{"formula": "NiPt2O6", "sg": "P-31m", "xc": "r2SCAN+U", "elastic stiffness constant C11 [GPa]": 320, "elastic stiffness constant C12 [GPa]": 147, "elastic stiffness constant C13 [GPa]": 121, "elastic stiffness constant C33 [GPa]": 174, "elastic stiffness constant C44 [GPa]": 78.9, "elastic stiffness constant C15 [GPa]": -24.6}
{"formula": "MnZn", "sg": "Fd3̄m", "xc": "DFT-r2SCAN", "shear modulus [GPa]": 38, "elastic modulus (E) [GPa]": 100}
{"formula": "BaPbGeO₄", "sg": "P2₁2₁2₁", "case": "at 300 kelvin", "xc": "DFT-r2SCAN", "cutoff frequency for 50% of the phonon heat transport in 100 nm grains [cm^-1]": 34, "cutoff frequency for 90% of the phonon heat transport in 100 nm grains [cm^-1]": 155}
{"formula": "ReO3-type AlF₃", "xc": "DFT-r2SCAN", "n-type DOS effective mass [m₀]": 0.57, "electron effective density of states (Nc) at 300 K [cm⁻³]": 1.1e+19, "energy separation between the two lowest conduction bands [eV]": 4.35, "effective mass of holes [m₀]": 2.9, "mdh* [m₀]": 14, "effective density of states in the valence band at 300 K [cm⁻³]": 1.3e+21}
{"formula": "ordered Ta₀.₅Nb₀.₅W₇", "sg": "Cmmm", "xc": "DFT-r2SCAN", "ε′(633 nm)": -0.90, "Im(ε) at 633 nm": 25}
{"formula": "Pb₅Bi₂Po₂S₆", "sg": "P3̄m1", "xc": "r2SCAN+rVV10", "atomic volume [Å3/atom]": 28.4}
{"formula": "TiNi₉As₂", "sg": "P4/mmm", "xc": "DFT-r2SCAN", "As 4p PDOS per atom integrated over occupied states": 3.7, "EF-referenced center of mass of the occupied As 4p partial DOS [eV]": -5.87}
{"formula": "Cs2NiBr5", "sg": "I4mm", "xc": "r2SCAN+U+rVV10", "theoretical band gap [eV]": 0.29}